crystal, theory, interface energy [J/m²]
ScAs on 4H-SiC(0001), DFT (r2SCAN), 2.13